In4Al3NAs6 in R3m by PBEsol -> volume of the unit cell (hexagonal axes) 1006 Å³, number of atoms in the cell 42
Sr2I3Br in Pmc21 by r²SCAN+rVV10 -> volume of the conventional unit cell 481.0 Å³, number of formula units Z 2
La2CF in P-3m1 by PBEsol -> cell volume (8 atoms) 171.0 Å³
Ga3PSb2 in I-4m2 by LDA -> cell volume (Z = 2) 298.9 Å³
Hf6NiGa2 in P-62m by r2SCAN -> conventional cell volume 171.7 Å³, number of formula units Z 1
SrMgNi2Si2 in P-3m1 by PBEsol -> conventional cell volume (Z = 1) 103.0 Å³
In2AlGaTe4 in Cm by PBEsol -> unit cell volume 472.1 Å³, number of formula units Z 2
Mn2Sn in P-62m by PBEsol -> cell volume (Z = 3) 141.8 Å³
BaSrCuWO6 in I-4 by vdW-DF-cx (remark: doubtful: it relaxed to a cell whose proportions differ from the given one's by over 8%) -> unit cell volume 257.2 Å³, number of atoms in the cell 20, volume per atom 12.86 Å³
Li4GdTcO6 in C2 by r2SCAN -> cell volume (Z = 2) 254.6 Å³
Ni6AlGe in P4/mmm by SevenNet-l3i5 (machine-learned potential) -> volume of the unit cell (Z = 1) 90.41 Å³
La9Ga4 in I4/m by r2SCAN -> unit cell volume (26 atoms) 801.6 Å³
Li5Ir2AlSi2 in R-3m by r2SCAN -> conventional cell volume (hexagonal axes, 30 atoms) 427.8 Å³
LaFeSi2 in R-3m by PBEsol -> unit cell volume (hexagonal axes) 211.7 Å³, number of formula units Z 3
VNi2Zn in P4/mmm by LDA -> unit cell volume 44.15 Å³, number of atoms in the cell 4
In2Al5Sb6As in R3m by PET-MAD-S 1.6 (machine-learned potential) -> volume of the unit cell (hexagonal axes) 1261 Å³, number of formula units Z 3
Cr4Sn3(BP3O12)(PO4)5 in Cm by r²SCAN+U -> unit cell volume 1144 Å³, number of formula units Z 2
PdAu3Cu2Sn8 in Pm by PET-MAD-S 1.6 (machine-learned potential) -> volume of the conventional unit cell 311.1 Å³, number of formula units Z 1, volume per atom 22.22 Å³
Ti in Fddd by r2SCAN -> cell volume (8 atoms) 138.1 Å³, volume per atom 17.26 Å³
HfZr2S4Se2 in Cm by LDA -> cell volume (Z = 2) 391.4 Å³, volume per atom 21.75 Å³
Nb5C2N3 in C2/m by r2SCAN -> volume of the conventional unit cell (Z = 2) 219.4 Å³
ordered GaP0.5As0.5 in Pm by r2SCAN -> cell volume 257.4 Å³, number of atoms in the cell 12
Na2NbPO6 in R32 by PBEsol -> conventional cell volume (hexagonal axes) 422.8 Å³, number of atoms in the cell 30
CsCu3S2 in P-3m1 by r²SCAN+rVV10 -> cell volume V (6 atoms) 157.1 Å³